Simulation summary

Within PET-OMAD-S (machine-learned potential), GaAlSb2 (space group P3m1) is found to have an atomic volume of 28.8 Å³ per atom.

Within Boltzmann equation in PET-MAD (on a structure that the potential relaxed and DFT didn't), rutile-type ZnF2 (temperature: 300) is found to have an average lattice thermal conductivity at 300 K from the Boltzmann transport equation with a machine-learned potential of 7.17 W/mK.

Within r2SCAN, InPaF6 (space group P-6) is found to have an atomic volume of 18.8 Å³ per atom.

Within PET-OMat-S (machine-learned potential), CuGaSSe (space group Cc) (+0.75% isotropic strain within the (001) plane) is found to have a lowest ω_opt(Γ) (< 0 if imaginary) of 66.96 cm⁻¹.

BaCuAs (space group P6_3/mmc) was studied in r²SCAN+rVV10, where its ρ equals 6.18 g cm⁻³, its decomposition energy (negative if stable) equals -43 meV atom⁻¹, its energy of cohesion equals 4.05 eV/atom and its D(EF) equals 0.07 per eV per atom.

CdZn(SCN)4 (space group P1) was studied in r2SCAN, where its magnetization M equals 0.00 Bohr magnetons per atom.

PtHg4 (space group Im-3m) was studied in r2SCAN, where its ρ equals 13.36 g cm⁻³, its decomposition energy (negative if stable) equals -88 meV atom⁻¹, its energy of cohesion equals 1.66 eV/atom and its D(EF) equals 0.21 per eV per atom.

Within PBEsol, Heusler LiNi2Sn (with the lattice vectors of MgNi2Sn) is found to have a magnetization M of 0.00 Bohr magnetons per atom.